Calculated properties

Compound  Symmetry  System  Theory  Remark  Result
SrCaSi  F-43m  -  LAK  -  theoretical band gap 0.94 eV
Cu2HgSnSeS3  Cm  Al on Sn's site  DFT-HSE06  -  transition level above valence band (0/-1) 0.05 eV; transition level below conduction band (0/-1) 0.57 eV
Ba2InGe3  Cm  -  DFT-r2SCAN  metallic, and in good metals electrons carry most of the heat  bulk over shear modulus 1.51; longitudinal sound speed 3.80 km/s; transverse sound speed 2.26 km/s; mean sound speed 2.50 km/s; Debye temperature 240 K; minimum lattice thermal conductivity 0.48 W/(m K)
IrCu2Al4  Cmmm  -  DFT-r2SCAN  -  states at Fermi level with spin-orbit coupling 0.23 per eV per atom; cohesive energy with spin-orbit coupling 4.60 eV/atom
MgPH  C2  -  HSE06 with spin-orbit coupling where it matters, averaged at 300 K, over all directions  -  mean hole mass in HSE06 0.84 mₑ
ScInO3  R-3  interstitial O (O_i)  DFT-HSE06  -  transition level above valence band (+2/+1) 0.20 eV; transition level below conduction band (+2/+1) 4.68 eV; transition level above valence band (+1/0) 0.73 eV; transition level below conduction band (+1/0) 4.15 eV; transition level above valence band (0/-2) 3.17 eV; transition level below conduction band (0/-2) 1.70 eV
Sc8Te  P-62m  -  DFT-r2SCAN  -  root mean square Fermi speed 0.23 ×10⁶ m/s; coupling weighted logarithmic mean phonon energy 16 meV; coupling weighted root mean square phonon energy 18 meV; lambda times mean square phonon energy 130 meV²; phonon energy below which half of lambda lies 16 meV; highest phonon energy 32 meV
Ba2PdCu3Ge4  P-4m2  -  DFT-r2SCAN  metallic, and in good metals electrons carry most of the heat  bulk over shear modulus 1.95; longitudinal sound speed 3.86 km/s; transverse sound speed 2.13 km/s; mean sound speed 2.37 km/s; Debye temperature 259 K; minimum lattice thermal conductivity 0.61 W/(m K)
Sr3Nb2O8  R-3m  n-type carriers  HSE06+SOC  -  highest power factor over relaxation time (with a coefficient of at least 100 microvolt per K, 600 K) 8.0 ×10¹⁰ W/(m K² s)
Ba2Y2O5  C2/m  K at the Ba position (K_Ba)  r2SCAN with HSE06 band edges  -  zero phonon line (electron capture at charge 0) 3.45 eV; relaxation energy (electron capture at charge 0) 0.91 eV; mean phonon energy (electron capture at charge 0) 45 meV; lower bound on the Huang Rhys factor (electron capture at charge 0) 20.5; classical barrier to nonradiative capture (electron capture at charge 0) 1.76 eV; emission peak if radiative (electron capture at charge 0) 2.54 eV
TiIrZn2  Pmmn  -  DFT-r2SCAN  -  elastic constant (C11) 309 GPa; elastic constant (C12) 144 GPa; elastic constant (C13) 95.2 GPa; elastic constant (C22) 235 GPa; elastic constant (C23) 129 GPa; elastic constant (C33) 237 GPa
C2/m CuAl(10-1) on P63/mmc Pm(0001)  -  -  r2SCAN+rVV10  -  work of separation 2.72 J/m²; shortest distance across 2.81 Å; contact potential 1.21 eV